Computed values

rhombohedral ordered Ta0.75Nb0.25S2 [R-3m, No. 166] was studied in r2SCAN+rVV10, where its V/N equals 19.9 A^3/atom.